Computed values

AlGaSeTe3Zn (space group P1)
functional: r2SCAN
remark: signs depend on the cell's orientation
second-harmonic coefficient (d13): -3.69 pm/V
second-harmonic coefficient (d11): -2.92 pm/V
second-harmonic coefficient (d16): 2.67 pm/V
second-harmonic coefficient (d33): -0.25 pm/V

GaO3Sc (space group P63/mmc)
functional: r2SCAN
shear modulus: 92.9 GPa
Young's modulus: 242 GPa
Poisson ratio: 0.30
density: 4.91 g/cm³
hydrostatic bulk modulus: 203 GPa
universal anisotropy index: 0.16

Mn3Fe4Pd (space group P4mm), (001) surface
functional: r2SCAN
surface energy: 1.63 J/m²

ReSe4Zr (space group Cmmm)
functional: PET-OMat-S (machine-learned potential)
formation energy: -0.50 eV per atom

Rb3Sr2NpO6 (space group C2/m)
functional: r2SCAN
nearest neighbours (Np–O): 2.17 Å
nearest neighbours (Sr–O): 2.54 Å
nearest neighbours (Rb–O): 2.85 Å

LaTi2In3 (space group P4/mmm)
functional: PET-OMat-S (machine-learned potential)
remark: without LO-TO splitting
highest zone-center phonon: 203 cm⁻¹

P4Pr3Rb3S16 (space group P-1), Cl on the S site (Cl_S), site 2i at 0.27 0.08 0.7, in the growth that favours it most
functional: r2SCAN+rVV10 with HSE06 band edges
formation energy with Fermi level at valence band top (charge +1): -0.33 eV
formation energy with Fermi level at valence band top (charge 0): 1.23 eV
formation energy with Fermi level at valence band top (charge -1): 2.87 eV

SrPtP (space group P-6m2)
functional: LDA
calculated band gap: 0.00 eV

Ba3Ca (space group P4/mmm)
functional: TPSS
remark: doubtful
mean Fermi velocity: 1.948 10⁵ m/s

BaGa4Ni (space group Pmma)
functional: r2SCAN
states at the Fermi level per eV per atom of its element (Ba 5d): 0.29
states at the Fermi level per eV per atom of its element (Ni 3d): 0.35
states at the Fermi level per eV per atom of its element (Ga 4s): 0.068
states at the Fermi level per eV per atom of its element (Ga 4p): 0.23

Sn5Si7 (space group Pmm2), neutral Si vacancy (site 3 of 7), 24-atom cell, Sn-rich
functional: rev-vdW-DF2
remark: doubtful: it includes the strain energy of another functional's geometry
formation energy: 2.13 eV

open-framework Si (Si24) (space group Cmcm), +2.25% shear strain between [010] and [100]
functional: PBEsol
energy relative to the unstrained cell: 1.592 meV/atom
shear stress: 1.048 GPa

BaMgTe2 (space group Pnma)
functional: r2SCAN+rVV10
rms displacement at 298 K (Te, a): 0.116 Å
rms displacement at 298 K (Te, b): 0.113 Å
rms displacement at 298 K (Te, c): 0.115 Å

PtSi on Si(100), with Hf segregated at the interface
functional: r2SCAN with HSE06 band edges
remark: this method failed its lab check
electron barrier: 0.48 eV
hole barrier: 0.64 eV

half-Heusler BiPdSc (space group F-43m)
functional: PBEsol
volume: 22.1 Å³ per atom

Pd3Ti2 (space group Cmcm), at 600 K
functional: r2SCAN
remark: metallic, and in good metals electrons carry most of the heat; by r2SCAN, their part is 15 W/(m K) at 300 K; the lattice part leaves out scattering by electrons, so may be too high
lattice thermal conductivity (a): 1.3 W/(m K)
lattice thermal conductivity (b): 1.2 W/(m K)
lattice thermal conductivity (c): 1.5 W/(m K)

CsNa3U4Mo2O20 (space group P-1)
functional: r2SCAN
field gradient Vzz (Cs): -12.1 ×10²¹ V/m²
field gradient's asymmetry (Cs): 0.41
quadrupole coupling size (Cs): 1.00 MHz
highest NQR line (Cs): 0.211 MHz
field gradient Vzz (Mo): -9.03 ×10²¹ V/m²
field gradient's asymmetry (Mo): 0.96

CuCoAlO4 (space group P4122)
functional: r2SCAN+U
electron mass (in the ab plane): 1.9 m_e
electron mass (along c): 44 m_e

Mn2Na2OSe2 (space group I4/mmm)
functional: r2SCAN
largest spin moment within a sphere: 3.97 μB
mean spin splitting in the top 1 eV of filled states: 0.588 eV
mean spin splitting in the bottom 1 eV of empty states: 0.20 eV
best other order less best altermagnet: 0.7 meV per magnetic atom

BiLuTe3 (space group R3m)
functional: Boltzmann equation in r2SCAN+rVV10
share of the lattice thermal conductivity that is tunnelling between modes at 300 K by the Boltzmann equation in r2SCAN: 2.00 %
ratio of the lattice thermal conductivity in r2SCAN with dispersion forces at 300 K in the best direction to that in the worst: 3.19
lattice thermal conductivity in its worst direction at 300 K by the Boltzmann equation in r2SCAN: 0.90 W/(m K)
mean width of the phonons, as a share of their frequency, in r2SCAN with dispersion forces at 300 K: 1.5 %
mean lattice thermal conductivity at 300 K by the Boltzmann equation in r2SCAN: 2.21 W/(m K)

F6NiZr (space group R-3)
functional: HSE06
calculated band gap: 6.35 eV

CHfSeZr (space group P-3m1)
functional: r2SCAN
mean Bader charge (Hf): 1.83 e
mean Bader charge (Zr): 1.75 e
mean Bader charge (C): -2.26 e
mean Bader charge (Se): -1.32 e

S3Th (space group Cmcm)
functional: r2SCAN+rVV10
calculated band gap: 1.94 eV

CrGa2Nb6 (space group P-62m)
functional: r2SCAN
plasma frequency: 3.50 eV
rms Fermi velocity: 2.99 ×10⁵ m/s
resistivity times mean free path: 13.0 ×10⁻¹⁶ Ω m²
lowest plasma frequency: 2.31 eV
highest plasma frequency: 5.10 eV
resistivity times mean free path along best axis: 6.53 ×10⁻¹⁶ Ω m²

Co3Ir (space group P63/mmc)
functional: r2SCAN
states at Fermi level with spin-orbit coupling: 0.77 per eV per atom
cohesive energy with spin-orbit coupling: 5.05 eV/atom

ScGaAlN3 (space group I4mm), +1.6% uniaxial strain along [001]
functional: r2SCAN
lattice constant a: 3.041 Å
lattice constant c: 12.85 Å
density: 5.134 g/cm³
mean distance to the nearest neighbour: 2.046 Å
shortest distance from Ga to its first shell of neighbours: 2.009 Å
longest distance from Ga to its first shell of neighbours: 2.297 Å

TaP(001) [I41md] on top of SiO2(01-11) [P3221]
functional: r2SCAN+rVV10 with HSE06 band edges
remark: this method failed a lab check: a barrier's change between two metals on one substrate
electron barrier: 2.40 eV
hole barrier: 5.46 eV

FeGa3Ni12 (space group P4/mmm)
functional: r2SCAN
states at the Fermi level: 0.49 per eV per atom

CuFe2Rh3 (space group P-3m1)
functional: r2SCAN
plasma frequency: 4.91 eV
rms Fermi velocity: 4.25 ×10⁵ m/s
resistivity times mean free path: 13.1 ×10⁻¹⁶ Ω m²
lowest plasma frequency: 4.89 eV
highest plasma frequency: 4.91 eV
resistivity times mean free path along best axis: 12.3 ×10⁻¹⁶ Ω m²

Ba2Br3Cl (space group Pn-3m)
functional: r2SCAN+rVV10
calculated band gap: 5.27 eV

Pd2Ge(10-11) [P-62m] on top of CaO(100) [Fm-3m]
functional: r2SCAN+rVV10 with HSE06 band edges
remark: this method failed a lab check: a barrier's change between two metals on one substrate
electron barrier: 3.06 eV
hole barrier: 2.25 eV

Ag3S4TiTl (space group P-43m)
functional: r2SCAN
formation energy: -0.68 eV per atom